Task: estimate the GGA-PBEsol result for Cd2HfTiO6 in R3 (+1.5% uniaxial strain parallel to [0001]) (remark: doubtful).
Answer: harmonic mean of the directional hole effective masses 1.263 m_0